Computed values

At the HSE06 + spin-orbit coupling level, hole carriers in ZnInGeAs3 (space group No. 8) shows a maximum S²σ/τ at 300 K of 5.8 ×10¹⁰ W/(m K² s), a maximum S²σ/τ at 600 K of 20 ×10¹⁰ W/(m K² s) and a maximum S²σ/τ at 900 K of 41 ×10¹⁰ W/(m K² s).